According to r2SCAN shifted to the HSE06 gap, AlTlLi$_2$O$_4$ (#121) has an ordinary refractive index at 589 nm of 2.00 and a RI at 589 nm (along c) of 1.94.
At the r2SCAN meta-GGA level, melilite-type ZnSr$_2$Ge$_2$OS$_6$ shows an rms displacement of Sr along c at 298 K of 0.113 angstrom, a Sr RMS displacement ⊥ c at 298 K of 0.107 angstrom, an rms displacement of Zn along c at 298 K of 0.104 angstrom, a Zn RMS displacement ⊥ c at 298 K of 0.104 angstrom, an rms displacement of Ge along c at 298 K of 0.086 angstrom and a Ge RMS displacement ⊥ c at 298 K of 0.090 angstrom.
At the r2SCAN meta-GGA level, TiBaSi$_2$O$_7$ (#5) shows a conduction-band density-of-states effective mass of 12 m0, a N$_C$ (300 K) of 1.1e+21 cm⁻³, an energy difference between the first and second conduction bands of 0.32 eV, a hole mass of 2.3 m0, a hole DOS mass m$_{dh}$ of 4.2 m0 and an effective valence band density of states (300 K) of 2.1e+20 cm⁻³.
At the r2SCAN+rVV10 level, CdTlK$_2$Br$_6$ (#14) shows a calculated band gap in the presence of spin-orbit coupling of 0.00 eV.
At the DFT-LDA level, Li$_2$GeSe$_3$ (#44) shows a softest optical mode frequency at q = 0 (negative if unstable) of 33.70 cm⁻¹.
At the vdW-DF-C09 level, In$_2$WSbO$_8$ (#65) shows a mean density of states in a window of roughly ±0.4 eV centred on E$_F$ of 0.099 states/eV per atom.
According to MN12-SX, ordered Ga$_{0.5}$Al$_{0.5}$N (#59) ((100) plane strained biaxially by -2%) has a calculated E$_{gap}$ of 4.1 eV.
According to r2SCAN+rVV10, Sr$_2$BaTe$_3$ (#164) has a mean Bader atomic volume of barium of 29.1 Å3, a mean Bader atomic volume of strontium of 20.9 Å3 and a mean Bader atomic volume of tellurium of 54.4 Å3.
At the rVV10 level, BiGaSb2S6 (R3m) (on the lattice of BiInSb2S6) (remark: without LO-TO splitting) shows a highest Γ-point phonon frequency of 265 cm⁻¹.
According to r2SCAN meta-GGA, BaZnF4 (Cmc21) has a compression modulus of 62 GPa.
At the HSE06 hybrid DFT level, Cu$_{i}$ in C (#227) shows a trap level E$_t$ − E$_v$ (1+/0) of 3.35 eV, a trap depth E$_c$ − E$_t$ (1+/0) of 1.95 eV, a trap level E$_t$ − E$_v$ (0/1-) of 4.70 eV and a trap depth E$_c$ − E$_t$ (0/1-) of 0.60 eV.
According to r2SCAN meta-GGA, Nb$_{12}$O$_{33}$Se (#5) has a Nb 4d electron count per atom (filled states) of 2.5, a VBM-referenced center of mass of the occupied Nb 4d partial DOS of -3.63 eV, a Se 4p electron count per atom (filled states) of 1.4, a VBM-referenced center of mass of the occupied Se 4p partial DOS of -5.81 eV, an O 2p electron count per atom (filled states) of 4.8 and a VBM-referenced center of mass of the occupied O 2p partial DOS of -2.34 eV.
According to PBEsol+DMFT, Zn2Ni12CuAg (Cmmm) has a largest lasting magnetic moment of any d shell in the paramagnetic regime of 0.277 μB, a maximum equal-time d-shell moment of 1.020 μB and an effective mass enhancement of 2.199.
According to HSE06 hybrid DFT, Y$_6$C$_2$NO$_3$ (#12) has a mean density of states in a window of roughly ±0.4 eV centred on E$_F$ of 0.121 states/eV per atom.
At the HSE06 hybrid DFT level, ScAu$_2$NiO$_6$ (#15) shows a calculated E$_{gap}$ of 0.0 eV.
According to r2SCAN meta-GGA, PtAgKF$_6$ (#163) has a mean Bader atomic volume of potassium of 18.9 Å3, a mean Bader atomic volume of silver of 21.6 Å3, a mean Bader atomic volume of platinum of 12.5 Å3 and a mean Bader atomic volume of fluorine of 13.8 Å3.
According to r2SCAN + spin-orbit coupling, TiTlNaO$_3$ (#15) has a SOC-corrected r2SCAN band gap of 3.10 eV.
According to HSE06 + spin-orbit coupling, holes in Pd$_2$Ni$_2$Ti$_2$ZrAs$_4$ (#6) has a thermopower at room temperature for a doping level of 1e+18 cm⁻³ of -3 μV K⁻¹, a thermopower at room temperature for a doping level of 1e+19 cm⁻³ of -2 μV K⁻¹, a thermopower at room temperature for a doping level of 1e+20 cm⁻³ of 7 μV K⁻¹ and a thermopower at room temperature for a doping level of 1e+21 cm⁻³ of 35 μV K⁻¹.
According to r2SCAN meta-GGA, Ti2NiP (P21/m) has an interband imaginary permittivity ε″ at 3 eV of 18 and an interband imaginary permittivity ε″ at 5 eV of 9.7.
At the r2SCAN+rVV10 level, a-HfO$_2$-Al$_2$O$_3$-Ta$_2$O$_5$ (molar ratio 67.5:19.2:13.2) (remark: a learned potential made the glass) shows a mass density of 7.51 g/cm3.
According to PET-OMat-S+D3(BJ) (machine-learned potential), SeO2 (P42/mbc) (-2.4% uniaxial strain along [100]) has an E$_{strain}$ of 0.367 meV/atom and a uniaxial normal stress (compression negative) of -0.417 GPa.
According to DFT (PBEsol), Ag$_{Ru}$ in Al$_4$Ni$_2$RhRu (#123) (1 out of 4) has a mean density of states in a window of roughly ±0.4 eV centred on E$_F$ of 0.453 states/eV per atom.
According to HSE06+D3(BJ), C5H7N11O6 (P-1) (at 1 GPa) (remark: doubtful: the cell isn't fully relaxed) has a calculated lowest direct band-gap energy E$_{dir}$ of 3.145 eV.
According to HSE06 hybrid DFT, W$_2$VNb (#123) has a softest optical mode frequency at q = 0 (negative if unstable) of 102.5 cm⁻¹.